DFT results

Conduction electrons in Ge2Sb2S5 (#164) was studied in HSE06 with spin–orbit coupling, where its peak τ-scaled power factor σS²/τ at 300 K equals 15 ×10¹⁰ W/(m K² s), its peak τ-scaled power factor σS²/τ at 600 K equals 26 ×10¹⁰ W/(m K² s) and its peak τ-scaled power factor σS²/τ at 900 K equals 32 ×10¹⁰ W/(m K² s). Within r2SCAN with spin–orbit coupling, conduction electrons in barium zirconate (#140) is found to have a peak τ-scaled power factor σS²/τ at 300 K under the constraint abs(S) ≥ 100 μV K⁻¹ of 13 ×10¹⁰ W/(m K² s). Conduction electrons in germanium selenide (#166) was studied in r2SCAN with spin–orbit coupling (remark: The undoped crystal's own electrons and holes change the coefficient by 10 μV/K or more up to 10¹⁹ per cm³ at 300 K, up to 10²⁰ at 600 K and up to 10²⁰ at 900 K, and the second set's often at heavier doping and lower temperature too. Those values hang on the gap, and on giving electrons and holes the same relaxation time. r2SCAN usually makes a gap too narrow. HSE06 gives these bands a gap of 0.23 eV), where its peak τ-scaled power factor σS²/τ at 300 K equals 15 ×10¹⁰ W/(m K² s), its peak τ-scaled power factor σS²/τ at 600 K equals 39 ×10¹⁰ W/(m K² s) and its peak τ-scaled power factor σS²/τ at 900 K equals 83 ×10¹⁰ W/(m K² s). Valence-band holes in AgCaAs (#189) was studied in r2SCAN with spin–orbit coupling (remark: The undoped crystal's own electrons and holes change the coefficient by 10 μV/K or more up to 10¹⁸ per cm³ at 300 K, up to 10¹⁹ at 600 K and up to 10¹⁹ at 900 K, and the second set's often at heavier doping and lower temperature too. Those values hang on the gap, and on giving electrons and holes the same relaxation time. r2SCAN usually makes a gap too narrow. HSE06 gives these bands a gap of 0.07 eV), where its peak τ-scaled power factor σS²/τ at 300 K equals 4.0 ×10¹⁰ W/(m K² s), its peak τ-scaled power factor σS²/τ at 600 K equals 7.1 ×10¹⁰ W/(m K² s) and its peak τ-scaled power factor σS²/τ at 900 K equals 11 ×10¹⁰ W/(m K² s). Conduction electrons in Ti7Sr2O16 (#148) was studied in HSE06 with spin–orbit coupling (remark: The electrons are so heavy that they may hop rather than move in bands, which the calculation assumes), where its peak τ-scaled power factor σS²/τ at 300 K equals 20 ×10¹⁰ W/(m K² s). Conduction electrons in aluminum nitride (#225) was studied in HSE06 with spin–orbit coupling, where its peak τ-scaled power factor σS²/τ at 300 K equals 7.9 ×10¹⁰ W/(m K² s), its peak τ-scaled power factor σS²/τ at 600 K equals 28 ×10¹⁰ W/(m K² s) and its peak τ-scaled power factor σS²/τ at 900 K equals 63 ×10¹⁰ W/(m K² s). Valence-band holes in Cd3O2Cl2 (#14) was studied in HSE06 with spin–orbit coupling, where its peak τ-scaled power factor σS²/τ at 300 K equals 13 ×10¹⁰ W/(m K² s), its peak τ-scaled power factor σS²/τ at 600 K equals 29 ×10¹⁰ W/(m K² s) and its peak τ-scaled power factor σS²/τ at 900 K equals 40 ×10¹⁰ W/(m K² s). Conduction electrons in black phosphorus (#64) was studied in HSE06 with spin–orbit coupling, where its peak τ-scaled power factor σS²/τ at 300 K under the constraint abs(S) ≥ 100 μV K⁻¹ equals 6.7 ×10¹⁰ W/(m K² s) and its peak τ-scaled power factor σS²/τ at 600 K under the constraint abs(S) ≥ 100 μV K⁻¹ equals 37 ×10¹⁰ W/(m K² s).